Y4(Te4O10)(SO4)4 (space group No. 2)
functional: r2SCAN
⟨q_Bader⟩(Y): 2.38 e
⟨q_Bader⟩(Te): 2.42 e
⟨q_Bader⟩(S): 4.14 e
⟨q_Bader⟩(O): -1.37 e

SnGe5 (space group No. 156), neutral Ge vacancy (V_Ge) (site 2 of 10), 48-atom cell, Sn-rich growth conditions
functional: LDA
remark: doubtful: it includes the strain energy of another functional's geometry
formation energy E_f: 2.42 eV

Cu2NiO2 (space group No. 15)
functional: r2SCAN
antiferromagnetic transition temperature: 38 K
mean-field estimate of the ordering temperature: 72 K
Curie–Weiss temperature: 48 K
spin-wave bandwidth: 35 meV
largest spin-wave velocity: 2.9 km s⁻¹
lowest magnon velocity: 1.5 km s⁻¹

Hf3C2N (space group No. 164)
functional: PBEsol + spin-orbit coupling
Tc (μ* = 0.10): 0.00 K
Tc (μ* = 0.16): 0.00 K

Pb6LaO7Br (space group No. 63)
functional: r2SCAN+rVV10
elastic constant C44: 19.6 GPa
elastic constant C55: 22.7 GPa
elastic constant C66: 17.6 GPa

La2Te2S (space group Cmc21), at 300 K
functional: r2SCAN+rVV10
phonon thermal conductivity (κph): 1.7 W m-1 K-1
isotopically pure κph: 1.7 W m-1 K-1
phonon thermal conductivity for a grain size of 100 nm: 1.3 W m-1 K-1
thermal diffusivity due to phonons: 1.4 mm²/s
isochoric heat capacity per unit volume: 1.20 MJ/(m³ K)
anharmonic phonon line width in % of frequency (heat-capacity-weighted average): 1.3

Ra(OH)2·H2O (space group No. 11)
functional: r2SCAN
hole effective mass along the b axis: 6.7 m_0
hole mass 19° off the a-axis: 15 m_0
hole effective mass at 19° from the c* axis: 34 m_0

PbSn3O8 (space group No. 71), bands: hse06, direction: fastest, kelvin: 300, field: 300, length: 50
functional: ensemble Monte Carlo (on r2SCAN's valleys corrected by HSE06)
maximum electron drift velocity: 2.92 10⁷ cm/s
field E at which electron vd reaches 90% of v_max: 170 kV/cm
electron drift velocity under an applied field of 300 kV/cm: 2.76 10⁷ cm/s
average electron energy at 300 kV/cm: 1.081 eV
average electron velocity over the first 50 nm at 300 kV/cm: 3.34 10⁷ cm/s
longitudinal electron mobility (∥ E, Monte Carlo): 470 cm² V⁻¹ s⁻¹

Sc2MnNi2 (space group C2/m), neutral Mn-on-Sc antisite, 30-atom cell, from the pure elements
functional: HSE06
remark: doubtful: it includes the strain energy of another functional's geometry
formation energy E_f: 0.66 eV

Ba2Ag2TeSF2 (space group No. 99), CB electrons
functional: r2SCAN + spin-orbit coupling
600 K Seebeck coefficient when doped to 1e+18 carriers per cubic centimeter: -459 uV/K
600 K Seebeck coefficient when doped to 1e+19 carriers per cubic centimeter: -265 uV/K
600 K Seebeck coefficient when doped to 1e+20 carriers per cubic centimeter: -103 uV/K

Zn2Ni2O3(O2) (space group No. 166)
functional: r2SCAN+U
E_f: -1.22 eV atom⁻¹

Ca2Bi2O5(010) surface (space group No. 2), CaBi termination above BiO, from the bulk band edges
functional: r2SCAN
surface electron affinity: 1.86 eV

Sc2ZrFeCu2Al3 (space group No. 38)
functional: r2SCAN
remark: metallic, and in good metals electrons carry most of the heat
Pugh's ratio B/G: 2.16
vl: 5.93 km s⁻¹
transverse sound velocity: 3.17 km s⁻¹
vm: 3.54 km s⁻¹
Debye temperature: 414 K
minimal lattice thermal conductivity (k_min): 1.0 W m-1 K-1

amorphous In49Sn37Si14 oxide
functional: r2SCAN with HSE06's shift
remark: a learned potential made the glass
calculated Tauc gap: 2.42 eV
index of refraction at 633 nm: 2.008

MnAl5 (space group No. 140)
functional: r2SCAN
largest sphere-integrated spin magnetic moment: 2.31 μ_B

AlRhO3 (space group No. 194)
functional: r2SCAN
rate of change of the band gap with pressure: 12.8 meV/GPa
calculated band gap volume deformation potential: -3.10 eV
calculated derivative of the smallest direct gap with respect to ln V: -2.86 eV
hydrostatic bulk modulus: 242 GPa

ordered Cd0.25Zn0.75S (space group No. 215)
functional: Boltzmann equation in r2SCAN
wave-like tunneling fraction of the lattice thermal conductivity at room temperature from the Boltzmann transport equation with r2SCAN: 1.22 %
lattice thermal conductivity anisotropy ratio κ_max/κ_min at room temperature (BTE, r2SCAN): 1.00
lattice thermal conductivity along the least conductive direction at room temperature (r2SCAN): 15.0 W m-1 K-1
average frequency-normalised phonon linewidth at room temperature (Boltzmann transport, r2SCAN): 1.48 %
directionally averaged lattice thermal conductivity κL at room temperature from the r2SCAN phonon BTE: 14.97 W m-1 K-1

SiC (space group P42/mnm), -3% uniaxial strain along [100], other dimensions held
functional: r2SCAN
E_strained − E_unstrained: 12.02 meV atom⁻¹
stress along the uniaxial loading direction (positive for tension): -11.83 GPa

zinc blende CdS, In substituting for Cd (In_Cd)
functional: HSE06
remark: further charges may be stable
(+1/0) thermodynamic transition level above the valence band edge: 2.08 eV
(+1/0) thermodynamic transition level below the conduction band edge: 0.03 eV
experimental value: CdS (P63mc): defect level below the conduction band 33.8 meV (for In, donor), defect level below the conduction band 0.03 eV (for In, donor, Cd site)

Mg2TaN3(110) surface (space group No. 36), MgN termination above MgTaN
functional: r2SCAN
surface energy γ: 2.31 J m⁻²

Ni4O(PO4)2 (space group No. 14)
functional: HSE06
highest Ni on-site moment magnitude within atom-centered spheres: 1.73 μ_B

Cu2HfS2Se (space group No. 12)
functional: PET-OMAD-S (machine-learned potential)
Hill shear modulus: 21.53 GPa
isotropic Young's modulus in the Voigt–Reuss–Hill (VRH) scheme: 56.36 GPa
Poisson's ratio (Voigt–Reuss–Hill average): 0.309
longitudinal sound speed in the polycrystalline material: 3.473 km s⁻¹
shear sound speed (polycrystalline): 1.826 km s⁻¹
Debye temperature from elastic constants: 226.9 K

Pt3Se4Te2 (space group No. 164)
functional: r2SCAN+rVV10
remark: without LO-TO splitting
maximum zone-center phonon frequency (no LO-TO splitting): 221 1/cm

RbMn3FeO8 (space group Cm)
functional: r2SCAN+U
largest sphere-integrated spin magnetic moment: 3.93 μ_B

NbV2Sn (space group P4/mmm)
functional: r2SCAN
total DOS at the Fermi energy calculated with SOC: 0.77 per eV per atom

BaPd2AuP (space group P4/nmm)
functional: r2SCAN
electronic DOS at the Fermi energy: 0.58 per eV per atom

MgPt3Zn2 (space group No. 123)
functional: r2SCAN
elastic constant C11: 294 GPa
elastic constant C12: 88.2 GPa
elastic constant C13: 148 GPa
elastic constant C33: 213 GPa
elastic constant C44: 88.4 GPa
elastic constant C66: 64.8 GPa

FeRu2(CO)6Cl6·3H2O (space group No. 2)
functional: r2SCAN+U+rVV10
average Bader volume per Fe atom: 10.6 Å^3
average Bader volume per Ru atom: 12.8 Å^3
average Bader volume per H atom: 2.0 Å^3
average Bader volume per C atom: 9.3 Å^3
average Bader volume per O atom: 18.3 Å^3
average Bader volume per Cl atom: 29.4 Å^3

Rh2Ir3Cu (space group No. 15)
functional: r2SCAN
bare intraband plasma frequency ħω_p: 4.09 eV
lowest of the three principal unscreened plasma energies: 3.37 eV
−Re(ε)/Im(ε) at a wavelength of 633 nm: 0.89
solar absorptivity of the opaque material: 21 %
light transmittance τv of a 10 nm layer: 11 %
spectral width of the hyperbolic regime: 0.00 eV

Na2AsPS4 (space group P1), +2% uniaxial strain along [001]
functional: HSE06
calculated bandgap: 2.39 eV

AgMgGaSe3 (space group No. 8)
functional: r2SCAN and r2SCAN+rVV10
remark: signs depend on the cell's orientation
ionic contribution to the Pockels coefficient r11: 0.77 pm/V
ionic contribution to the Pockels coefficient r31: -0.50 pm/V
ionic contribution to the Pockels coefficient r53: -0.46 pm/V
ionic contribution to the Pockels coefficient r33: 0.16 pm/V
ionic contribution to the Pockels coefficient r51: -0.01 pm/V
ionic contribution to the Pockels coefficient r62: 0.26 pm/V

DyTiO3Cl (space group No. 12)
functional: r2SCAN
elastic constant C46: 5.4 GPa